## Ti$_{3}$O$_{3}$N$_{2}$ (Cmcm), p-type carriers
HSE06+SOC results
thermopower S with 1e+18 carriers/cm³ at 300 K: 475 uV/K
thermopower S with 1e+19 carriers/cm³ at 300 K: 280 uV/K
thermopower S with 1e+20 carriers/cm³ at 300 K: 110 uV/K
thermopower S with 1e+21 carriers/cm³ at 300 K: 37 uV/K

## Ta$_{2}$V$_{4}$FeIr (Pm), +0.5% uniaxial deformation along [010]
r2SCAN results
computed VBM–CBM gap: 0.00 eV

## RbZn$_{4}$P$_{3}$ (P4/mmm)
r²SCAN+SOC results
remark: The undoped crystal's own electrons and holes change the coefficient by 10 μV/K or more up to 10¹⁹ per cm³ at 600 K and up to 10²⁰ at 900 K, and the second set's often at heavier doping and lower temperature too. Those values, of which some even have their sign reversed, hang on the gap, and on giving electrons and holes the same relaxation time. r2SCAN usually makes a gap too narrow. HSE06 gives these bands a gap of 0.96 eV
intrinsic S at 300 K: -377 uV/K
intrinsic S at 600 K: -198 uV/K
intrinsic S at 900 K: -128 uV/K

## V$_{2}$FeIr$_{9}$ (P4/mmm)
r2SCAN results
density of states at the Fermi level: 0.64 per eV per atom

## WSe$_{2}$(0001) [P6$_{3}$/mmc] with a PbTi$_{3}$O$_{7}$(001) [P2$_{1}$/m] overlayer
r²SCAN+rVV10 results
work of separation per unit area: 0.316 J/m²
closest atomic contact across the interface: 2.96 Å
interface dipole: 0.118 eV

## crystalline W$_{3}$Al gate electrode on amorphous Al$_{2}$O$_{3}$, with 4.5 interfacial O atoms per nm²
r²SCAN with HSE06 band edges results
remark: a learned potential made the glass; doubtful
hole barrier height: 3.946 eV

## IrSbTe (P2$_{1}$3), Se$_{Te}$ defect, at the allowed chemical potentials that minimize its formation energy
r²SCAN with HSE06 band edges results
defect formation energy of the 0 charge state for E$_{F}$ at the valence band edge: 0.17 eV

## AuO (C2/m)
r²SCAN+rVV10 results
in-plane conduction-band effective mass: 0.93 m_0
electron DOS effective mass: 3.4 m_0
N$_{C}$ (300 K): 1.6e+20 cm⁻³
energy separation between the two lowest conduction bands: 3.71 eV
effective mass of holes: 0.87 m_0
in-plane hole effective mass m*$_{h}$,∥: 0.61 m_0